r2SCAN predicts that Ni$_7$Zn$_3$ (No. 12) (spins alternating (010) planes) has a net magnetic moment of 0.00 μB/atom.

rVV10 predicts that Ti$_2$ZrMoSe$_8$ (No. 12) (+1.5% biaxial strain in the (100) plane) has a net magnetic moment of 0.16 μB/atom.